DFT results

monoclinic PtCoSn (C2/m, no. 12) by MACE-MPA-0 (machine-learned potential) → E_f -0.13 eV per atom
orthorhombic Na₅GaGe₂ (Ibam, no. 72) by r2SCAN meta-GGA → E_f -0.11 eV per atom
Mg₀.₅Cu₀.₅WO₄ (P2/c, no. 13), chemically disordered alloy by r2SCAN meta-GGA → E_f -2.22 eV per atom
triclinic AuSeO₄ (P1̄, no. 2) by r2SCAN+rVV10 → E_f -0.36 eV per atom
tetragonal MgSnTe₂ (P4/mmm, no. 123) by r2SCAN+rVV10 → E_f -0.60 eV per atom
monoclinic Ti₂Au₆In (C2/m, no. 12) by r2SCAN meta-GGA → E_f -0.34 eV per atom
AlPd3 (Pm-3m) by vdW-DF-cx → E_f -0.61 eV per atom
orthorhombic V₂Fe₃Zn₂ (Cmmm, no. 65) by r2SCAN meta-GGA → E_f 0.03 eV per atom
rhombohedral NaScSeTe (R3m, no. 160) by rSCAN (remark: doubtful: it includes the strain energy of another functional's geometry) → E_f -1.61 eV per atom
ScPtAlSi (Cmc21) by r2SCAN meta-GGA → E_f -0.98 eV per atom
Ba2BiTaO6 (C2/m) by MACE-MPA-0+D3(BJ) (machine-learned potential) → E_f -2.77 eV per atom
hexagonal Au₃Cr₇O₁₂ (P6̄2m, no. 189) by r2SCAN+U → E_f -1.88 eV per atom
rhombohedral ordered In₀.₈Al₀.₂P₀.₈Sb₀.₂ (R3m, no. 160) by GGA-PBEsol → E_f -0.19 eV per atom
tetragonal Sr₂NiZn₃Ga₄ (P4̄m2, no. 115) by r2SCAN meta-GGA → E_f -0.38 eV per atom
rhombohedral Li₂BiPuO₆ (R3̄, no. 148) by r2SCAN+U → E_f -2.06 eV per atom
In2TiCl5 (Cm) by r2SCAN+U+rVV10 → E_f -1.36 eV per atom